First-principles data

NbRuSi (P$\bar{6}$m2, no. 187), on the lattice of NbRuGe; DFT-r2SCAN; min. optical phonon freq. at Γ (imag. as negative) 123.8 1/cm
HfVSi$_{2}$C$_{4}$ (P3m1, no. 156); DFT-r2SCAN; min. optical phonon freq. at Γ (imag. as negative) 70.80 1/cm
Zn2SnGeP4 (I-4); MACE-MPA-0 (machine-learned potential); min. optical phonon freq. at Γ (imag. as negative) 92.36 1/cm
PtCu$_{2}$ (Fm$\bar{3}$m, no. 225); HSE12s; min. optical phonon freq. at Γ (imag. as negative) 165.8 1/cm
AgCNS (C2/c, no. 15), +1.5% shear strain between [010] and [100]; DFT-PBEsol; min. optical phonon freq. at Γ (imag. as negative) 29.02 1/cm; average electronic part of the relative permittivity 5.065; isotropically averaged refractive index n(λ → ∞) 2.251
AgCu$_{2}$PS$_{4}$ (I$\bar{4}$2m, no. 121); DFT-PBEsol; min. optical phonon freq. at Γ (imag. as negative) 34.43 1/cm; direction-averaged lattice contribution to the thermal conductivity at room temperature 1.420 W m-1 K-1; phonon thermal conductivity κ$_{ph}$ in the plane normal to c at room temperature 1.508 W m-1 K-1; c-axis κ$_{lat}$ at room temperature 1.245 W m-1 K-1; average κ$_{L}$ at room temperature (isotopically pure) 1.424 W m-1 K-1
CdZnSeTe (P3m1, no. 156); DFT-HSE06; min. optical phonon freq. at Γ (imag. as negative) 26.39 1/cm
GaAl$_{4}$N$_{5}$ (I4/m, no. 87), at 4 GPa; DFT-PBEsol; min. optical phonon freq. at Γ (imag. as negative) 243.1 1/cm; direction-averaged lattice contribution to the thermal conductivity at room temperature 32.59 W m-1 K-1; phonon thermal conductivity κ$_{ph}$ in the plane normal to c at room temperature 32.77 W m-1 K-1; c-axis κ$_{lat}$ at room temperature 32.24 W m-1 K-1; average κ$_{L}$ at room temperature (isotopically pure) 32.84 W m-1 K-1